{"formula": "SbB3O6", "sg": "C2", "xc": "r2SCAN meta-GGA", "unit-cell volume [Å³]": 220.8, "number of atoms in the cell": 20, "volume per atom [Å³]": 11.04}
{"formula": "Pd2In intermetallic", "sg": "P63/mmc", "xc": "PET-MAD-S 1.6 (machine-learned potential)", "unit-cell volume (Z = 2) [Å³]": 100.4, "volume per atom [Å³]": 16.74}
{"formula": "Ga3P2Sb", "sg": "P3m1", "xc": "DFT (PBEsol)", "unit-cell volume [Å³]": 136.5, "number of atoms in the cell": 6, "volume per atom [Å³]": 22.75}
{"formula": "bismuth technetium oxide (Bi2TcO5)", "sg": "P4/ncc", "xc": "r2SCAN+rVV10", "unit-cell volume [Å³]": 463.0, "number of atoms in the cell": 32, "volume per atom [Å³]": 14.47}
{"formula": "gallium aluminum arsenide (GaAl5As6)", "sg": "Pmm2", "xc": "DFT-LDA", "unit-cell volume [Å³]": 268.5, "number of formula units Z": 1}
{"formula": "thallium iron bromide (TlFe2Br6)", "sg": "C2", "xc": "r2SCAN+U+rVV10", "unit-cell volume (Z = 4) [Å³]": 1237, "volume per atom [Å³]": 34.35}
{"formula": "SnHgSeTe", "sg": "Pmc21", "xc": "optB88-vdW", "unit-cell volume [Å³]": 243.5, "number of atoms in the cell": 8}
{"formula": "elpasolite Cs2LiYCl6", "sg": "Fm-3m", "xc": "MACE-MPA-0 (machine-learned potential)", "unit-cell volume (40 atoms) [Å³]": 1209}
{"formula": "NaNCO", "sg": "R3m", "xc": "SevenNet-0 (machine-learned potential)", "unit-cell volume (hexagonal axes) [Å³]": 176.8, "number of formula units Z": 3}
{"formula": "Ni2CuGa", "sg": "I-4m2", "xc": "r2SCAN meta-GGA", "unit-cell volume (Z = 2) [Å³]": 90.93}
{"formula": "barium oxide (BaO)", "sg": "P63/mmc", "xc": "r2SCAN meta-GGA", "unit-cell volume (4 atoms) [Å³]": 99.49, "volume per atom [Å³]": 24.87}
{"formula": "AuAg2 intermetallic", "sg": "C2/m", "xc": "EAM (force field)", "unit-cell volume [Å³]": 100.6, "number of atoms in the cell": 6}
{"formula": "Ta5W4Co", "sg": "P4/mmm", "xc": "PET-OMat-S (machine-learned potential)", "unit-cell volume [Å³]": 165.9, "number of atoms in the cell": 10}
{"formula": "barium mercury tin telluride (BaHgSnTe4)", "sg": "I222", "xc": "r2SCAN+rVV10", "unit-cell volume [Å³]": 521.1, "number of formula units Z": 2, "volume per atom [Å³]": 37.22}
{"formula": "SiWO5", "sg": "Pmma", "xc": "DFT (PBEsol)", "unit-cell volume [Å³]": 152.7, "number of formula units Z": 2}
{"formula": "IrRh2Pt intermetallic", "sg": "P4/mmm", "xc": "DFT (PBEsol)", "unit-cell volume [Å³]": 56.03, "number of atoms in the cell": 4}